At the DFT-r2SCAN level, HoSbO₄ [P2₁/c] shows a heat of formation of -2.66 eV per atom.
According to DFT-r2SCAN, Ti₆RhAl₂ [P6̄2m] has a heat of formation of -0.40 eV per atom.
According to r2SCAN+rVV10, CaPdO3 [P63mc] has a heat of formation of -1.55 eV per atom.
At the DFT-r2SCAN level, YMgScS₄ [Imma] shows a heat of formation of -2.12 eV per atom.
According to DFT-r2SCAN, Sc₂Pd₅Au₅ [C2/m] has a heat of formation of -0.61 eV per atom.
According to DFT-r2SCAN, Mg2Ag3Sn [P2/m] has a heat of formation of -0.10 eV per atom.
As measured, MnSi (P213) has a formation enthalpy of -60 kJ/mol. At the DFT-r2SCAN level, manganese monosilicide [Pm3̄m] shows a heat of formation of -0.11 eV per atom.
According to DFT-r2SCAN, Zr₆Pd₅Zn [P1̄] has a heat of formation of -0.56 eV per atom.
At the DFT-PBEsol level, Cd₂Sn₂SSeTe₂ [R3m] shows a heat of formation of -0.36 eV per atom.
According to DFT-HSE06, tetragonal perovskite SRO [I4/mcm] has a heat of formation of -1.85 eV per atom.
According to rVV10, CeNI [P4/nmm] has a heat of formation of -1.79 eV per atom.
According to BEEF-vdW, CeMgPO [R-3m] (remark: doubtful: it includes the strain energy of another functional's geometry) has a heat of formation of -2.00 eV per atom.
At the DFT-r2SCAN level, K4V2O7 [C2/m] shows a heat of formation of -2.47 eV per atom.
According to revPBE+D3, awaruite (FeNi₃) has a heat of formation of -0.08 eV per atom.
In the lab, YN (Fm-3m) shows a formation enthalpy of -1.56 eV/atom (298 K). At the r2SCAN+rVV10 level, rock-salt yttrium nitride [Fm3̄m] shows a heat of formation of -2.04 eV per atom.
According to DFT-PBEsol, Tl4Se5Te [I4/m] has a heat of formation of -0.22 eV per atom.
According to r2SCAN+U, Fr₂NpO₃ [Cmc2₁] has a heat of formation of -2.45 eV per atom.
At the PET-OMat-S (machine-learned potential) level, Au₂CdSnTe₄ [I4̄2m] shows a heat of formation of -0.19 eV per atom.
At the DFT-r2SCAN level, gallium antimonate [Cmmm] shows a heat of formation of -1.79 eV per atom.
According to r2SCAN+rVV10, HfTiSbTe6 [P312] (no spin) has a heat of formation of -0.59 eV per atom.
At the DFT-r2SCAN level, Cs₂BaPb₂Te₄ [C2/m] (remark: doubtful: it includes the strain energy of another functional's geometry) shows a heat of formation of -1.11 eV per atom.
At the DFT-r2SCAN level, RuRhCuSi [F4̄3m] shows a heat of formation of -0.39 eV per atom.
According to DFT-r2SCAN, BaIn4Sn3 [P4/mmm] has a heat of formation of -0.25 eV per atom.
According to DFT-r2SCAN, CaPd₄As₃ [P4/mmm] has a heat of formation of -0.62 eV per atom.